Computed values

With r2SCAN meta-GGA, we obtain for interfacial Mo_Ni in NiGe(001)/Ge(001) (areal density 1.03 × 10¹⁴ cm⁻²) (remark: the contact is strongly strained; an idealized interface; this method failed its lab check) an energy with respect to the main interfacial site when replacing Ge in the germanium interior of 2.50 eV, an energy with respect to the main interfacial site when substituting for nickel in the fourth atomic layer of NiGe of 0.18 eV, an E(Ni site, 5th atomic layer of NiGe) − E(main interface site) of 0.00 eV and an energy at the Ni site in bulk NiGe relative to the main interface site of 0.62 eV.
With HSE06+SOC, we obtain for CaSc2Se4 (space group No. 10) an undoped Seebeck coefficient at 900 K in the density-of-states scattering model of 106 μV/K.
Calculations on La6PdZn5 (space group No. 65) with r2SCAN meta-GGA yield a resistivity × MFP, worst axis of 21.9 ×10⁻¹⁶ Ω m².
Calculations on CsSi3O6(OH) (space group No. 19) with r2SCAN meta-GGA yield an energy separation between the two highest valence bands of 0.00 eV.
With TM, we obtain for HfAuIn (space group F-43m) an E_f of -0.3 eV/atom.
With r2SCAN meta-GGA, we obtain for CaZrSb (space group No. 129) a mean atomic volume of 27 Å³/atom.
Calculations on a nitrogen dopant on an oxygen site in ordered Ga1.5Al0.5O3 (space group No. 148) (Wyck. 18f, x/a = 0.0, y/b = 0.3, z/c = 0.38) with r2SCAN with HSE06 band edges (remark: further charges may be stable) yield a (3+/2+) CTL above the VBM of 1.09 eV, a (3+/2+) CTL below the CBM of 4.19 eV, a (2+/+) CTL above the VBM of 1.33 eV, a (2+/+) CTL below the CBM of 3.94 eV, a (+/0) CTL above the VBM of 1.41 eV and a (+/0) CTL below the CBM of 3.87 eV.
With r2SCAN+rVV10 with HSE06 band edges, we obtain for the tellurium vacancy in ordered CuIn0.5Ga0.5TeSe (space group No. 5) (in the growth regime where the defect forms most readily) (remark: further charges may be stable) an E_form at the VBM (q = +2) of 2.05 eV, an E_form at the VBM (q = -1) of 2.82 eV and an E_form at the VBM (q = -2) of 3.11 eV.
With r2SCAN+rVV10, we obtain for Ba3Sb2O (space group No. 63) a n(O 2p) per atom summed over filled states of 5.3 and an occupied O 2p band center relative to the valence band maximum of -3.26 eV.
With r2SCAN+rVV10, we obtain for SrPaUS6 (space group P-31c) a n(S 3p) per atom summed over filled states of 4.5 and an occupied S 3p band center relative to the valence band maximum of -1.96 eV.
With r2SCAN+U, we obtain for CsV3[BP2O8(OH)2]2·2H2O (space group No. 12) an effective density of states in the valence band at 300 K of 5.6e+20 per cm³, an E(VB) − E(VB−1) in the spin channel of the valence-band maximum of 0.00 eV and an energy distance to the opposite-spin VBM of 1.92 eV.
Calculations on RhPS (space group No. 29) with r2SCAN meta-GGA yield a mean Bader charge on rhodium atoms of 0.25 e, a mean Bader charge on phosphorus atoms of 0.33 e and a mean Bader charge on sulfur atoms of -0.58 e.
Calculations on Hf5GaSb3 (space group No. 193) with r2SCAN meta-GGA yield a per-axis rms displacement of Hf atoms from equilibrium at 0 K of 0.031 angstrom, a per-axis rms displacement of Ga atoms from equilibrium at 0 K of 0.038 angstrom and a per-axis rms displacement of Sb atoms from equilibrium at 0 K of 0.033 angstrom.
With r2SCAN with HSE06 band edges, we obtain for a nitrogen antisite on the gallium site in ordered In0.25Ga0.75N (space group No. 8) (Wyckoff position 2a (0.5, 0, 0.5)) (remark: further charges may be stable) a (2+/+) CTL above the VBM of 0.77 eV, a (2+/+) CTL below the CBM of 1.42 eV, a (+/0) CTL above the VBM of 1.50 eV and a (+/0) CTL below the CBM of 0.69 eV.
Calculations on NaHoP2O7 (space group No. 14) (evaluated at temperature T = 300 K) with r2SCAN meta-GGA yield a median free path ℓ of the phonons that carry heat of 9.6 nm, a median heat-carrier speed of 2.3 km/s and a median relaxation time of heat-carrying phonons of 4.3 ps.
With r2SCAN meta-GGA, we obtain for MgAu7 (space group No. 225) a modulus of rigidity of 18.4 GPa, a Young's modulus of elasticity of 52.9 GPa, a Poisson's ratio of 0.44, a density of 16.7 g/cm³, a bulk modulus of elasticity of 140 GPa and an elastic anisotropy (universal index) of 0.88.
Calculations on a Sb2AsSe(100) slab (space group No. 8) (top layer Sb, then Se) with r2SCAN+rVV10 yield an E_vac − E_F of 4.1 eV.
With r2SCAN meta-GGA, we obtain for the (010) surface of Sr3Pd3Zn (space group Cmcm) (ending in 2 Sr over Pd) a Δz of surface Sr (positive away from the slab center) of -0.25 angstrom.
Calculations on non-crystalline tantalum barium oxide (Ba/(Ta+Ba) = 0.16) with r2SCAN+rVV10 (remark: a learned potential made the glass) yield a harmonic specific heat at 500 K of 0.342 J/(g K) and a harmonic specific heat at 600 K of 0.354 J/(g K).
With r2SCAN meta-GGA, we obtain for Zr4AlC2 (space group No. 63) a resistivity at 300 K with current parallel to a of 24 uOhm cm, a resistivity ρ_b at T = 300 K of 47 uOhm cm and a c-axis resistivity at 300 K of 60 uOhm cm.
With r2SCAN meta-GGA, we obtain for ZrTaSn (space group No. 129) an interband contribution to ε_2 at 3 eV of 17 and an interband contribution to ε_2 at 5 eV of 7.5.
With r2SCAN+U, we obtain for MnFe(BO3)2 (space group No. 2) a theoretical rate of change of the minimum vertical gap with the natural logarithm of volume of 1.88 eV, a relative change in magnetic moment per unit volumetric strain, (dM/M)/(dV/V) of 0.27 and a bulk modulus of elasticity of 168 GPa.
Calculations on ordered TiTaSe3.5Te0.5 (space group No. 6) (under biaxial strain of -3% in the (001) plane) with r2SCAN+D3(BJ) yield a mean atomic volume of 22 Å³/atom.
Calculations on Ag3TaSe2S2 (space group No. 35) (evaluated at temperature T = 300 K) with r2SCAN+rVV10 yield a κ_L along a in a single 100 nm grain of 0.90 W/(m K), a lattice thermal conductivity κ_L of an individual 100 nm crystallite along the b axis of 1.0 W/(m K) and a single-grain lattice thermal conductivity κ_l (c axis, 100 nm grain) of 0.93 W/(m K).